Simulation summary

LiSrAs in Pnma was studied in G0W0 with spin-orbit coupling, where its theoretical band gap equals 2.16 eV.
Within HSE, Li₂CrP₂O₈ in Cc, no. 9 is found to have a theoretical band gap of 1.86 eV.